DFT results

1. monoclinic cobalt(II) metaphosphate (space group C2/c, #15): r²SCAN+U Co RMS displacement per axis at 298 K 0.080 Å, P RMS displacement per axis at 298 K 0.076 Å, O RMS displacement per axis at 298 K 0.108 Å